Simulation summary

According to HSE06 + SOC, Bi2Ge2Se5 (P-3m1) has a Seebeck coefficient at zero doping and 300 K with 1/τ(E) ∝ DOS(E) of -332 μV/K, a Seebeck coefficient at zero doping and 600 K with 1/τ(E) ∝ DOS(E) of -235 μV/K and a Seebeck coefficient at zero doping and 900 K with 1/τ(E) ∝ DOS(E) of -176 μV/K.
At the HSE06 + SOC level, LaPdP (P63/mmc) shows a Seebeck coefficient at zero doping and 300 K with 1/τ(E) ∝ DOS(E) of 29 μV/K, a Seebeck coefficient at zero doping and 600 K with 1/τ(E) ∝ DOS(E) of 64 μV/K and a Seebeck coefficient at zero doping and 900 K with 1/τ(E) ∝ DOS(E) of 76 μV/K.
At the HSE06 + SOC level, ScSe2 (C2/m) shows a Seebeck coefficient at zero doping and 600 K with 1/τ(E) ∝ DOS(E) of 223 μV/K and a Seebeck coefficient at zero doping and 900 K with 1/τ(E) ∝ DOS(E) of 116 μV/K.
According to r2SCAN + SOC, barium scandium sulfide (BaSc2S4) (Pnma) has a Seebeck coefficient at zero doping and 900 K with 1/τ(E) ∝ DOS(E) of -662 μV/K.
At the r2SCAN + SOC level, potassium nickel sulfide (K2Ni3S4) (Fddd) (remark: The undoped crystal's own electrons and holes change the coefficient by 10 μV/K or more up to 10¹⁸ per cm³ at 600 K and up to 10¹⁹ at 900 K, and the second set's often at heavier doping and lower temperature too. Those values, of which some even have their sign reversed, hang on the gap, and on giving electrons and holes the same relaxation time. r2SCAN usually makes a gap too narrow. HSE06 gives these bands a gap of 2.20 eV) shows a Seebeck coefficient at zero doping and 600 K with 1/τ(E) ∝ DOS(E) of -485 μV/K and a Seebeck coefficient at zero doping and 900 K with 1/τ(E) ∝ DOS(E) of -392 μV/K.
According to r2SCAN + SOC, ordered Mg0.125Zn0.875O (Cm) has a Seebeck coefficient at zero doping and 900 K with 1/τ(E) ∝ DOS(E) of -832 μV/K.
At the r2SCAN + SOC level, Cu3NbSeS3 (R3m) shows a Seebeck coefficient at zero doping and 900 K with 1/τ(E) ∝ DOS(E) of 216 μV/K.
According to r2SCAN + SOC, SrYCuTe2Se (Cmcm) (remark: The undoped crystal's own electrons and holes change the coefficient by 10 μV/K or more up to 10¹⁸ per cm³ at 900 K, and the second set's often at heavier doping and lower temperature too. Those values hang on the gap, and on giving electrons and holes the same relaxation time. r2SCAN usually makes a gap too narrow. HSE06 gives these bands a gap of 1.10 eV) has a Seebeck coefficient at zero doping and 600 K with 1/τ(E) ∝ DOS(E) of -137 μV/K and a Seebeck coefficient at zero doping and 900 K with 1/τ(E) ∝ DOS(E) of -179 μV/K.